| crystal | space group | theory | remark | result |
|---|---|---|---|---|
| AgGeSiP3 | Cm | HSE06 + SOC | - | Seebeck coefficient α without doping (third most conductive axis, T = 300 K) -82 μV K⁻¹; Seebeck coefficient α without doping (third most conductive axis, T = 600 K) 42 μV K⁻¹; Seebeck coefficient α without doping (third most conductive axis, T = 900 K) -8 μV K⁻¹ |
| Li3PrBi2 | P-3m1 | HSE | - | Seebeck coefficient along a at zero doping and T = 300 K -137 μV K⁻¹; Seebeck coefficient along a at zero doping and T = 600 K -129 μV K⁻¹; Seebeck coefficient along a at zero doping and T = 900 K -104 μV K⁻¹; Sc (undoped, 300 K) 81 μV K⁻¹; Sc (undoped, 600 K) 94 μV K⁻¹; Sc (undoped, 900 K) 100 μV K⁻¹ |
| tetragonal Cs2In3 | I4/mmm | HSE06 + SOC | - | intrinsic thermopower at 300 K -250 μV K⁻¹; intrinsic thermopower at 600 K -154 μV K⁻¹; intrinsic thermopower at 900 K -121 μV K⁻¹ |
| orthorhombic Ba2ZnZrS5 | Cmc21 | r2SCAN + SOC | The undoped crystal's own electrons and holes change the coefficient by 10 μV/K or more up to 10¹⁸ per cm³ at 900 K, and the second set's often at heavier doping and lower temperature too. Those values hang on the gap, and on giving electrons and holes the same relaxation time. r2SCAN usually makes a gap too narrow. HSE06 gives these bands a gap of 1.78 eV | Seebeck coefficient along a at zero doping and T = 600 K -805 μV K⁻¹; Seebeck coefficient along a at zero doping and T = 900 K -576 μV K⁻¹; Seebeck tensor component Sbb at 600 K without doping 783 μV K⁻¹; Seebeck tensor component Sbb at 900 K without doping 621 μV K⁻¹ |
| ThRh2 | P63/mmc | r2SCAN + SOC | The undoped crystal's own electrons and holes change the coefficient by 10 μV/K or more up to 10²¹ per cm³ at 300 K, up to 10²¹ at 600 K and up to 10²¹ at 900 K, and the second set's often at heavier doping and lower temperature too. Those values, of which some even have their sign reversed, hang on the overlap, and on giving electrons and holes the same relaxation time. HSE06 gives these bands no gap | Seebeck coefficient along a at zero doping and T = 300 K 0 μV K⁻¹; Seebeck coefficient along a at zero doping and T = 600 K 0 μV K⁻¹; Seebeck coefficient along a at zero doping and T = 900 K -6 μV K⁻¹; Sc (undoped, 300 K) -21 μV K⁻¹; Sc (undoped, 600 K) -20 μV K⁻¹; Sc (undoped, 900 K) -6 μV K⁻¹ |
| Ba2LaZn2TaO8 | P4/mmm | HSE06 + SOC | - | Seebeck coefficient along a at zero doping and T = 600 K -308 μV K⁻¹; Seebeck coefficient along a at zero doping and T = 900 K -197 μV K⁻¹ |
| orthorhombic Rb2Au3Tl | Pmma | r2SCAN + SOC | The undoped crystal's own electrons and holes change the coefficient by 10 μV/K or more up to 10²⁰ per cm³ at 300 K, up to 10²⁰ at 600 K and up to 10²¹ at 900 K, and the second set's often at heavier doping and lower temperature too. Those values, of which some even have their sign reversed, hang on the overlap, and on giving electrons and holes the same relaxation time. r2SCAN can close a real gap. HSE06 gives these bands no gap | intrinsic thermopower at 300 K 0 μV K⁻¹; intrinsic thermopower at 600 K -6 μV K⁻¹; intrinsic thermopower at 900 K -14 μV K⁻¹ |
| rhombohedral Cu3TaSe3S | R3m | r2SCAN + SOC | - | Seebeck coefficient along a at zero doping and T = 900 K 106 μV K⁻¹; Sc (undoped, 900 K) 200 μV K⁻¹ |